{"compound": "GaVNbC", "space_group": "P-3m1, No. 164", "method": "r2SCAN meta-GGA", "Nb 4d PDOS at EF (states/eV/Nb atom)": 0.68, "V 3d PDOS at EF (states/eV/V atom)": 1.31, "Ga 4s PDOS at EF (states/eV/Ga atom)": 0.005, "Ga 4p PDOS at EF (states/eV/Ga atom)": 0.16, "C 2p PDOS at EF (states/eV/C atom)": 0.066}